Simulation summary

When Ca$_2$Ni$_4$Ge$_3$Sb (space group #115) is calculated with r2SCAN meta-GGA, the real part ε$_1$ of the complex permittivity for 633 nm light is -5.2 and the imaginary part of the dielectric function at 633 nm is 11.
We ran DFT (PBEsol) on a magnesium-for-titanium substitution (Mg$_{Ti}$) (next to 12 Mn and 4 Ti) in Ti$_3$Mn$_8$Ga (space group #156) (1 out of 9) and found that its substitutional energy is 1.49 eV.
We ran r2SCAN meta-GGA on FeCo2 (space group Cmmm) and found that its hyperbolic bandwidth is 0.00 eV and its average imaginary part of the interband relative permittivity (800–2500 nm) is 18.
When MgPt$_2$Ga (space group #139) is calculated with r2SCAN meta-GGA, the magnitude of the Ga quadrupole coupling constant is 5.75 MHz and the highest nuclear quadrupole resonance frequency of gallium is 2.88 MHz.
When La$_2$FeGaC (space group #123) is calculated with LDA+SOC, the D(E) averaged from about 0.4 eV below to about 0.4 eV above E$_F$ is 0.848 states/eV per atom, the maximum site-projected spin moment is 0.078 μ_B and the maximum magnitude of the site-projected orbital moment is 0.010 μ_B.
We ran r2SCAN+rVV10 shifted to the HSE06 gap on C$_4$H$_{11}$N$_9$O$_8$ (space group #2) and found that its optical absorption edge at 1 μm⁻¹ (direct transitions only) is 3.25 eV, its calculated E$_{onset}$ − E$_g$ is 0.06 eV, its optical absorption edge at 10 μm⁻¹ (direct transitions only) is 3.43 eV, its 589 nm absorption coefficient due to k-conserving transitions is 0.00 per μm and its maximum theoretical PV efficiency for a 0.5-micrometer-thick absorber (direct absorption only) is 1.6 %.
When PtAg$_3$ (space group #221) (+2% uniaxial deformation along [111]) is calculated with HSE06 hybrid DFT, the volume per atom is 17.0 Å³ per atom.
When Au$_2$AgNiIn$_2$ (space group #115) is calculated with PET-OMat-S (machine-learned potential), the E$_{form}$ is 0.00 eV/atom.